Calculated properties

Q: What does HSE06 hybrid DFT give for BiNi2ScO6 (R3)?
A: The high-frequency dielectric constant ε∞ is 4.96, the index of refraction is 2.23, the birefringence is 0.053, the optical reflectivity at photon energies below Eg is 0.145 and the electronic part of the polarisability (αel) is 15.4 Å³ per formula unit.